## Al4RhCuMo10 (I-42m)
DFT (r2SCAN) results
conventional cell volume (32 atoms): 479.6 Å³